Simulation summary

## Zr2Co (I4/mmm), keeping the Ti2Co lattice
HSE06 results
lowest ω_opt(Γ) (< 0 if imaginary): 181.9 cm⁻¹

## ordered MgCl1.5Br0.5 (Pmm2)
r2SCAN+D3(BJ) results
lowest ω_opt(Γ) (< 0 if imaginary): 47.17 cm⁻¹

## Ti2TaMo3 (P3m1)
EAM (force field) results
lowest ω_opt(Γ) (< 0 if imaginary): 121.2 cm⁻¹

## ZnHg2SeTe2 (P3m1)
PET-OMat-S (machine-learned potential) results
lowest ω_opt(Γ) (< 0 if imaginary): 20.28 cm⁻¹
directionally averaged lattice thermal conductivity κ_L at 300 K: 1.163 W/(m·K)
in-plane (⊥ c) lattice thermal conductivity at 300 K: 1.250 W/(m·K)
c-axis component of the lattice thermal conductivity tensor at 300 K: 0.989 W/(m·K)
orientation-averaged phonon thermal conductivity at 300 K for isotopically pure material: 1.168 W/(m·K)

## PdNi2Tl (P4/mmm)
MACE-MPA-0 (machine-learned potential) results
lowest ω_opt(Γ) (< 0 if imaginary): 73.24 cm⁻¹

## Ti2Ag (I4/mmm), -1.5% uniaxial strain along [001]
AM05 results
lowest ω_opt(Γ) (< 0 if imaginary): 136.1 cm⁻¹

## CsK2F3 (P-3m1)
PBEsol results
lowest ω_opt(Γ) (< 0 if imaginary): 58.88 cm⁻¹

## HfW4VN6 (P3m1)
PBEsol results
remark: not the ground state; doubtful
lowest ω_opt(Γ) (< 0 if imaginary): 32.88 cm⁻¹